DFT results

orthorhombic Sr2IrSi3 (strontium iridium silicide) (Fmmm, orthorhombic), 193Ir Mössbauer resonance
functional: r²SCAN
isomer shift against Ir metal (Ir): 0.85 mm/s

orthorhombic Mg2GeSe4 (Pnma, orthorhombic), Sb substitutional on Ge (Sb_{Ge})
functional: r2SCAN with HSE06 band edges
transition level above valence band (+1/0): 1.46 eV
transition level below conduction band (+1/0): 0.97 eV
transition level above valence band (0/-1): 1.78 eV
transition level below conduction band (0/-1): 0.64 eV

MgNiP (P4/nmm), (100) surface, 5.6 Å film
functional: r2SCAN+rVV10
theoretical band gap: 0.00 eV

Cs3PaPu3Se8 (R-3m)
functional: r2SCAN+rVV10
site moments (Pa): 0.92 μB
site moments (Pu): 4.85 μB

hexagonal Gd-Mg-Ga compound GdMgGa (P-62m, hexagonal)
functional: r²SCAN
resistivity times mean free path along worst axis: 231 ×10⁻¹⁶ Ω m²

orthorhombic Ti-Mo compound TiMo7 (Cmmm, orthorhombic)
functional: r²SCAN
theoretical band gap: 0.00 eV

rhombohedral Mg3Cd(CO3)4 (R32, rhombohedral)
functional: r²SCAN
energy above hull: 13 meV/atom
cohesive energy: 5.56 eV/atom
density: 3.53 g/cm³

melt-quenched amorphous 55.1HfO2-32.6ZrO2-12.4Al2O3 (mol%)
functional: r2SCAN+rVV10
remark: a learned potential made the glass
harmonic heat capacity (100 K): 0.135 J/(g K)
harmonic heat capacity (150 K): 0.211 J/(g K)
harmonic heat capacity (200 K): 0.272 J/(g K)
harmonic heat capacity (250 K): 0.318 J/(g K)
harmonic heat capacity (300 K): 0.353 J/(g K)
harmonic heat capacity (400 K): 0.398 J/(g K)

TlPdSe (C2/m)
functional: r2SCAN+rVV10
field gradient Vzz (Tl): -18.5 ×10²¹ V/m²
field gradient's asymmetry (Tl): 0.35
field gradient Vzz (Se): -7.29 ×10²¹ V/m²
field gradient's asymmetry (Se): 0.29

hexagonal ScPtP (scandium platinum phosphide) (P-6m2, hexagonal)
functional: HSE06
theoretical band gap: 0.00 eV

monoclinic C14H16N6O4 (P21, monoclinic)
functional: r2SCAN+rVV10
distance to the next valence band: 0.00 eV

triclinic C32H28F6N8O4Zn (P-1, triclinic), S substitutional on F (S_{F}), 2i site at (0.5, 1.0, 0.66)
functional: HSE06
transition level above valence band (+1/0): 1.85 eV
transition level below conduction band (+1/0): 3.42 eV
transition level above valence band (0/-1): 2.20 eV
transition level below conduction band (0/-1): 3.07 eV

rhombohedral Fe-Co-Pt compound Fe6CoPt (R-3m, rhombohedral)
functional: r²SCAN
states at the Fermi level per eV per atom of its element (Fe 3d): 0.31
states at the Fermi level per eV per atom of its element (Co 3d): 0.41
states at the Fermi level per eV per atom of its element (Pt 5d): 0.19

Ba5BiP2 (I4/mcm)
functional: r2SCAN+rVV10
magnetisation: 0.038 T
spin polarisation at Fermi level: 81 %

triclinic C13H14F2N6O2 (P-1, triclinic)
functional: r2SCAN with spin–orbit coupling
r2SCAN gap with the coupling: 4.47 eV

monoclinic Ca-Ag-Zn compound Ca5Ag5Zn2 (C2/m, monoclinic)
functional: r²SCAN
plasma frequency: 4.04 eV
rms Fermi velocity: 5.49 ×10⁵ m/s
resistivity times mean free path: 17.9 ×10⁻¹⁶ Ω m²
lowest plasma frequency: 3.40 eV
highest plasma frequency: 4.37 eV
resistivity times mean free path along best axis: 15.4 ×10⁻¹⁶ Ω m²

tetragonal Ni-Ga compound NiGa2 (I4/mmm, tetragonal)
functional: r²SCAN
interband ε2 (0.5 eV): 43
interband ε2 (0.75 eV): 29
interband ε2 (1 eV): 12
interband ε2 (1.25 eV): 13
interband ε2 (1.5 eV): 15
interband ε2 (2 eV): 17

monoclinic Tl2ZnPu3O12 (thallium zinc plutonium oxide) (C2/m, monoclinic)
functional: r²SCAN
volume: 17.1 Å³ per atom

MoSi2(001) (I4/mmm) on a Ba2ZnBi2(010) (Ibam) substrate
functional: r2SCAN+rVV10
shortest distance across: 2.84 Å
interface dipole: 1.88 eV

orthorhombic CaPdP2O7 (Imma, orthorhombic), electrons in the conduction band
functional: r2SCAN with spin–orbit coupling
remark: The undoped crystal's own electrons and holes change the coefficient by 10 μV/K or more up to 10¹⁹ per cm³ at 600 K and up to 10²⁰ at 900 K, and the second set's often at heavier doping and lower temperature too. Those values, of which some even have their sign reversed, hang on the gap, and on giving electrons and holes the same relaxation time. r2SCAN usually makes a gap too narrow. HSE06 gives these bands a gap of 2.38 eV
Seebeck coefficient at 900 K (doping 1e+18 per cm³): 424 μV/K
Seebeck coefficient at 900 K (doping 1e+19 per cm³): 329 μV/K
Seebeck coefficient at 900 K (doping 1e+20 per cm³): -286 μV/K
Seebeck coefficient at 900 K (doping 1e+21 per cm³): -166 μV/K

Li4TaH9 (R3)
functional: HSE06
theoretical least direct gap: 4.74 eV

tetragonal ScMgPt5Si2 (scandium magnesium platinum silicide) (P4/mmm, tetragonal)
functional: r²SCAN
quadrupole coupling size (Mg): 1.19 MHz
highest NQR line (Mg): 0.358 MHz
field gradient's asymmetry (Si): 0.00

hexagonal Sc-Co-Ga compound Sc3CoGa5 (P-62m, hexagonal), isolated Cr impurity
functional: r²SCAN
remark: it replaces Co
heat of solution at saturation: 0.34 eV
change of volume: 8.9 Å³ per solute atom
solute moment: 3.4 μB

Cs2ThI6 (P-3m1), (0001) surface, 20.5 Å film
functional: r²SCAN
surface ionization energy: 6.13 eV

orthorhombic Ca2TiO4 (calcium titanium oxide) (Fddd, orthorhombic)
functional: r²SCAN
rms displacement at 298 K (O, a): 0.099 Å
rms displacement at 298 K (O, b): 0.095 Å
rms displacement at 298 K (O, c): 0.096 Å

Ni3C(01-12) (R-3c) on top of SnS(100) (Pnma)
functional: r2SCAN+rVV10 with HSE06 band edges
remark: this method failed a lab check: a barrier's change between two metals on one substrate
hole barrier: 0.92 eV

monoclinic Sr2ScRuO6 (strontium scandium ruthenium oxide) (C2/m, monoclinic)
functional: r2SCAN shifted to the HSE06 gap
theoretical onset above band gap: 0.81 eV
onset of direct absorption at 10 per μm: 2.97 eV
direct absorption at 589 nm: 0.00 per μm
efficiency of an ideal solar cell 0.5 μm thick by direct absorption: 6.2 %

monoclinic BaIn2TeSe3 (C2, monoclinic)
functional: r2SCAN+SOC
mean electron effective mass: 0.34 electron masses

monoclinic Au-Cu-Al compound Au2CuAl (C2/m, monoclinic)
functional: r²SCAN
reflectance (450 nm): 55 %
reflectance (550 nm): 57 %
reflectance (633 nm): 67 %
reflectance (650 nm): 68 %

Ag3Ni3PdO8 (C2/m)
functional: HSE06
theoretical band gap: 0.64 eV

tetragonal SrMoNO2 (P4/mmm, tetragonal)
functional: r²SCAN
lattice constant a: 3.983 Å
lattice constant c: 3.945 Å
density: 6.092 g/cm³
mean distance to the nearest neighbour: 2.146 Å

tetragonal Y-Li-Sn compound YLi2Sn2 (P4/nmm, tetragonal)
functional: PET-OMat-S (machine-learned potential)
volume: 22.3 Å³ per atom